{"formula": "NiPt5", "case": "slab model of the (010) surface, thickness ≈ 12 Å, Pd substituted for the outermost Pt", "xc": "hybrid DFT (HSE06)", "remark": "doubtful", "net magnetization [μB per atom]": 0.57}
{"formula": "La5Ga3", "sg": "P4/ncc", "xc": "DFT (r2SCAN)", "net magnetization [μB per atom]": 0.13}
{"formula": "hexagonal Hf3Te4", "sg": "#176", "xc": "r²SCAN+rVV10", "net magnetization [μB per atom]": 0.00}
{"formula": "Ti2Al2C", "sg": "P-3m1", "xc": "r²SCAN+rVV10", "net magnetization [μB per atom]": 0.00}